Calculations on Lu2CuO4 in I4/mmm with r2SCAN+U yield a spin-spiral energy gain over the lowest collinear state of 0.0 meV per magnetic atom, a fractional lowering of the spin-twist energy by competing exchange of 20 %, a canting angle from collinear alignment of the spin spiral's closest spins that rotate relative to each other of 0.00 degrees and a spin-spiral rotation angle per unit length of 0 ° per nm.